Calculated properties

La4Cu3S4O4 (Fmm2), neutral O vacancy (site 2 of 2), 30-atom cell / HISS / density of states within about 0.4 eV of the Fermi energy 0.000 states/eV per atom
tetragonal Mn4CoNiAl2 (P-4m2, No. 115) / SOGGA (remark: doubtful) / density of states within about 0.4 eV of the Fermi energy 0.730 states/eV per atom / spin polarization near the Fermi level 15.68 % / maximum atom-resolved spin moment 2.572 μB